At the AFQMC on the volume (with the RPA's size correction) level, Ag2GaBSe4 [I-4] shows an auxiliary-field QMC bulk modulus B of 71.7 GPa, an AFQMC equilibrium volume of 21.58 Å^3/atom and a relative change in cell volume on going from DFT to auxiliary-field QMC of -0.2 %.